BaEu2O5Zn (Pnma) by PBEsol -> spin contribution to the Eu magnetic moment 6.00 μ_B
EuSe2 (I4/mcm) by BEEF-vdW -> spin contribution to the Eu magnetic moment 6.83 μ_B